## CaTiSiO5 [C2/c]
r²SCAN+rVV10 results
unit cell volume (32 atoms): 364.5 Å³

## Pt3Cd [P4/mmm]
PBEsol results
unit cell volume: 63.15 Å³
number of atoms in the cell: 4

## cubic antiperovskite Ba3SnO
LDA results
volume of the unit cell (5 atoms): 152.0 Å³

## CrV3Sb2(PO4)6 [P1]
r²SCAN+U results
volume of the conventional unit cell: 467.6 Å³
number of atoms in the cell: 36

## MgInO(BO3) [Pnma, No. 62]
r²SCAN+rVV10 results
cell volume V (28 atoms): 295.4 Å³

## Sr5O4 [P-3m1, No. 164]
r2SCAN results
volume of the conventional unit cell (72 atoms): 1462 Å³
volume per atom: 20.30 Å³

## AlIn2N3 [P-3m1, No. 164]
PBE results
cell volume (Z = 1): 68.73 Å³
volume per atom: 11.45 Å³

## Mn5In [Cmmm, No. 65]
MACE-MPA-0 (machine-learned potential) results
volume of the conventional unit cell: 157.5 Å³
number of formula units Z: 2

## Ruddlesden-Popper Sr2SnO4 [I4/mmm]
r2SCAN results
unit cell volume: 208.9 Å³
number of formula units Z: 2

## In2Al3P3As2 [Cm, No. 8]
PET-OMAD-S (machine-learned potential) results
unit cell volume: 464.5 Å³
number of formula units Z: 2

## Sc2V4Ga3C3 [C2/c, No. 15]
r2SCAN results
conventional cell volume: 623.0 Å³
number of formula units Z: 4
volume per atom: 12.98 Å³

## CoMnVS4 [Cm, No. 8]
r2SCAN results
remark: doubtful
volume of the unit cell: 220.3 Å³
number of atoms in the cell: 14